{"formula": "BiAgCs2I4Br2", "sg": "#139", "xc": "GGA-PBEsol", "unit cell volume (20 atoms) [Å³]": 799.3}
{"formula": "silicon(IV) oxide", "sg": "#15", "xc": "Tersoff (force field)", "unit cell volume (24 atoms) [Å³]": 383.5, "volume per atom [Å³]": 15.98}
{"formula": "In2AlMgSr2", "sg": "#8", "xc": "HSEsol+SOC", "unit cell volume [Å³]": 336.7, "number of formula units Z": 2, "volume per atom [Å³]": 28.06}
{"formula": "FeTiB3", "sg": "#63", "xc": "r²SCAN", "unit cell volume (20 atoms) [Å³]": 167.4}